Computed values

nickel gallium germanide (Ni2Ga2Ge) (P-3m1, trigonal) was studied in SevenNet-0 (machine-learned potential), where its cell volume equals 71.05 Å³, its number of atoms in the cell equals 5 and its volume per atom equals 14.21 Å³.
Within r2SCAN, Na2PtP (Cmcm) is found to have a cell volume of 321.4 Å³ and a number of atoms in the cell of 16.
Within HSEsol, KCd26Se26I (F-43m, cubic) is found to have a cell volume (Z = 4) of 6201 Å³.
Within MS2, antifluorite Be2B (Fm-3m) is found to have a cell volume (12 atoms) of 94.56 Å³ and a volume per atom of 7.880 Å³.